compound  symmetry  theory  result
AgCu2TaTe4  P-42m, #111  r²SCAN+rVV10  volume of the unit cell 221.0 Å³; number of atoms in the cell 8
Mg3GaAs  Pm-3m, #221  RPBE  volume of the unit cell 130.9 Å³; number of atoms in the cell 5
SrPt3Ga2  P6/mmm  DFT (LDA)  volume of the unit cell (Z = 1) 106.4 Å³
Al3PS3  Pmn21, #31  r²SCAN+rVV10  volume of the unit cell (14 atoms) 298.9 Å³; volume per atom 21.35 Å³
TaNb2W4Ti  R-3m, #166  MACE-MPA-0 (machine-learned potential)  volume of the unit cell (hexagonal axes, Z = 3) 404.8 Å³
vacancy-ordered double perovskite Cs2PbCl6  Fm-3m, #225  DFT-r2SCAN  volume of the unit cell 1173 Å³; number of atoms in the cell 36; volume per atom 32.57 Å³
3R-AgAlO2  -  DFT-HSE06  volume of the unit cell (hexagonal axes, 12 atoms) 132.4 Å³
Mg2NiZn  Fm-3m, #225  MS2  volume of the unit cell (Z = 4) 242.3 Å³